Simulation summary

Mg₃Pt₃Zn₂ (Immm, #71) by SevenNet-0 (machine-learned potential) → conventional cell volume 249.7 Å³, number of formula units Z 2
K₂CuAuCl₆ (P1̄, #2) by r2SCAN+rVV10 → conventional cell volume 494.0 Å³, number of atoms in the cell 20
PbCdSn₂Te₂Se₂ (Pmmm, #47) by optB88-vdW → conventional cell volume (Z = 1) 239.3 Å³
Ti₃As (I4̄, #82) by DFT (r2SCAN) → conventional cell volume (32 atoms) 523.5 Å³
Bi₆PoTe₂ (P3̄m1, #164) by r2SCAN+D4 → conventional cell volume 314.1 Å³, number of formula units Z 1
Sr2PI (R-3m) by hybrid DFT (HSE06) → conventional cell volume (hexagonal axes) 417.9 Å³, number of atoms in the cell 12
Ra₂MnO₄ (Fmm2, #42) by hybrid DFT (HSE06) → conventional cell volume (Z = 4) 448.3 Å³
LiPO₃ (lithium metaphosphate) (Cc, #9) by DFT (r2SCAN) → conventional cell volume 275.4 Å³, number of atoms in the cell 20
Nb₄PTe₄ (Pbam, #55) by r2SCAN+rVV10 → conventional cell volume 938.9 Å³, number of formula units Z 4
PdIn6 (P4/mmm) by LDA+SOC → conventional cell volume (7 atoms) 161.5 Å³, volume per atom 23.07 Å³
BaCaTi₂O₆ (Amm2, #38) by DFT (r2SCAN) → conventional cell volume 254.4 Å³, number of formula units Z 2
Au₃Cu₂ (R3̄m, #166) by PET-OMAD-S (machine-learned potential) → conventional cell volume (hexagonal axes, Z = 3) 225.2 Å³
Rb2ZnSe2 (Ibam) by DFT (PBEsol) → conventional cell volume 627.7 Å³, number of atoms in the cell 20
InGa3As3Sb (Cm) by MACE-MPA-0 (machine-learned potential) → conventional cell volume 426.8 Å³, number of formula units Z 2
wolframite-type scandium orthoniobate by hybrid DFT (HSE06) → conventional cell volume (Z = 2) 139.0 Å³
CsPb₂F₅ (I4/mcm, #140) by DFT (r2SCAN) → conventional cell volume (32 atoms) 659.5 Å³